Q: What does HSE06 hybrid DFT give for the random-alloy phase of MoTe0.5Se1.5 (space group #194)?
A: The gaps to the conduction edge at other points (K) is 1.52 eV.

Q: What does HSE06 hybrid DFT give for the random-alloy phase of InP0.25V0.75O4 (space group #63)?
A: The gaps to the conduction edge at other points (near k = (0.2, 1, 0)) is 4.79 eV, the gaps to the conduction edge at other points (Γ) is 4.99 eV and the gaps to the conduction edge at other points (near k = (0, 0, 0.25)) is 5.08 eV.

Q: What does HSE06 hybrid DFT give for a random alloy of Cu2ZnSn0.5Ge0.5S4 (space group I-4)?
A: The gaps to the conduction edge at other points (zone-boundary point k = (0.5, 0.5, 0)) is 1.86 eV.

Q: What does HSE06 hybrid DFT give for a random alloy of Sc0.625Y0.375VO4 (space group I41/amd)?
A: The gaps to the conduction edge at other points (near k = (0, 0, 0.19)) is 4.41 eV.